| Crystal | Functional | Intrinsic resistivity at 300 K [uOhm cm] |
|---|---|---|
| CsCl-type HfRu | DFT-r2SCAN | 5.6 |